Calculated properties

When AgCdBeInTe₄ (I-4) is calculated with a learned potential, harmonic, on a structure that the potential relaxed and DFT didn't, the MLIP zero-point energy E_ZPE is 27.3 meV atom⁻¹ and the MLIP vibrational entropy S_vib at 298 K is 331.2 J/(mol K).